First-principles data

When the (100) surface of Tb2MgGe2 in P4/mbm (ending in half a plane of Mg over Ge) is calculated with r2SCAN meta-GGA, the E_vac − E_F is 3.9 eV.
We ran r2SCAN meta-GGA on a (10-2)-oriented Pt4IrSe4 surface in P2_1/c, No. 14 and found that its E_vac − E_F is 5.3 eV.
We ran r2SCAN meta-GGA on the (001) surface of RuIr3O8 in Immm (ending in 2 O over RuIr3O4) and found that its E_vac − E_F is 6.0 eV.
When the (111) surface of MnIrSi in Pnma is calculated with r2SCAN meta-GGA, the E_vac − E_F is 4.5 eV.
We ran r2SCAN meta-GGA on a (001)-oriented Ti3Sn surface in Cmcm, No. 63 (top layer Ti3Sn, then Ti3Sn) and found that its E_vac − E_F is 4.2 eV.
We ran GGA-PBEsol on the (11-21) surface of Cr2Ru3Al in P-3m1 and found that its E_vac − E_F is 4.4 eV.
When a (0001)-oriented LiLa2Mg3 surface in R-3m, No. 166 is calculated with r2SCAN meta-GGA, the E_vac − E_F is 2.5 eV.
We ran HSE06 hybrid DFT on a (100)-oriented Ba6CaMg surface in I4/mmm, No. 139 (12.7-Å-thick slab) and found that its E_vac − E_F is 2.5 eV.
When a (111)-oriented Fe2Cd surface in Fd-3m, No. 227 is calculated with r2SCAN meta-GGA, the E_vac − E_F is 3.9 eV.
When the (001) surface of TaMoB in Cmcm (7.9 Å film) is calculated with r2SCAN meta-GGA, the E_vac − E_F is 3.8 eV.
When the (10-17) surface of Er2Fe3Al in R-3m is calculated with r2SCAN meta-GGA, the E_vac − E_F is 3.4 eV.
When a (101)-oriented V4Zn5 surface in I4/mmm, No. 139 (top layer V2Zn, then VZn2) is calculated with r2SCAN meta-GGA, the E_vac − E_F is 3.8 eV.